Formula; Symmetry; Method; Result
Ni4Ga3Si; R3; DFT (r2SCAN); "shear modulus 81 GPa; Young's modulus 211 GPa"
Li2CrS3; C2/c; DFT (r2SCAN); states at the Fermi level 0.24 per eV per atom